Within r²SCAN, Ag3AsF12 (P-1, triclinic) is found to have a B/G of 2.07, a v_l of 2.80 km s⁻¹, a shear wave velocity of 1.52 km s⁻¹, a Debye sound velocity v_D of 1.69 km s⁻¹, a Debye temperature T_D of 208 K and a minimum lattice thermal conductivity of 0.56 W/mK.
VRb3F6 (C2/m, monoclinic) was studied in HSE06, where its ε_∞ equals 2.06, its real part of the refractive index equals 1.44, its Δn equals 0.003, its sub-gap reflectivity R equals 0.032 and its electronic polarisability equals 11.6 Å³ per formula unit.
Ge4PbC3 (P3m1, trigonal) (using the Ge4SnC3 cell parameters) was studied in OFR2 (remark: doubtful), where its mean density of states in a window of roughly ±0.2 eV centred on E_F equals 0.213 states/eV per atom.
Ca3AsN (Pm-3m, cubic) was studied in r²SCAN, where its static relative permittivity equals 31.5.
Within r²SCAN, ZnYAsS (R-3m, rhombohedral) is found to have a hull distance of 72 meV per atom, a cohesive energy of the solid of 4.18 eV atom⁻¹ and a ρ of 4.93 g/cm³.
K3MoO(SH)S3 (Pmn21) was studied in r²SCAN+rVV10, where its dE_g/dP equals -54.4 meV/GPa, its calculated volumetric deformation potential of the energy gap equals 1.17 eV, its calculated volume deformation potential of the minimum direct band gap equals 1.17 eV and its incompressibility K equals 21.5 GPa.
Within r²SCAN+rVV10 with HSE06 band edges, the K2Pt(110)/lanthanum zirconate (110) interface is found to have an E_v(K2Pt) - E_v(La2Zr2O7) of 2.61 eV and an E_c(K2Pt) - E_c(La2Zr2O7) of -1.12 eV.
Sr vacancy hopping in SrGeOSe2 (P2_12_12_1, orthorhombic) (ion charge: 2, path: the easiest) was studied in r²SCAN on a learned potential's paths, where its migration barrier equals 0.86 eV.
GaZnMg2 (P2_1/m, monoclinic) was studied in r²SCAN, where its N_3d(E_F) of Zn in states/(eV·Zn atom) equals 0.008, its N_4s(E_F) of Ga in states/(eV·Ga atom) equals 0.031 and its N_4p(E_F) of Ga in states/(eV·Ga atom) equals 0.54.
SnNiAuAg (P3m1, trigonal) (P = 5 GPa) was studied in r²SCAN, where its calculated energy band gap equals 0.00 eV.
PuOCl2 (Immm) was studied in r²SCAN+rVV10, where its hull distance equals 93 meV per atom, its cohesive energy of the solid equals 4.91 eV atom⁻¹, its ρ equals 5.85 g/cm³ and its DFT+SOC formation energy equals -2.642 eV atom⁻¹.
AlMg3Ba4 (P4/mmm, tetragonal) was studied in r²SCAN, where its mean Bader atomic volume of barium equals 35.0 Å³, its mean Bader atomic volume of magnesium equals 45.6 Å³ and its mean Bader atomic volume of aluminum equals 45.1 Å³.
Ca2AgAuAs2 (P-6m2) was studied in HSE06, where its calculated energy band gap equals 0.00 eV.
Within r²SCAN, Sr2Ti2SbAsOF2 (I4mm) is found to have an ab-plane effective electron mass of 0.40 m_0.
Ga2Zn5Mg (Immm, orthorhombic) was studied in r²SCAN, where its volume-normalized absorption cross section of a small nanosphere in water (400–700 nm) equals 8.8 μm²/μm³ and its volume-normalized absorption cross section of a small nanosphere in water (700–1350 nm) equals 2.7 μm²/μm³.
a cadmium(0001) contact to ScPtSb(110) was studied in r²SCAN+rVV10 with HSE06 band edges (remark: this method failed a lab check: a barrier's change between two metals on one substrate), where its barrier height Φ_Bn equals 0.80 eV and its barrier height Φ_Bp equals -0.02 eV.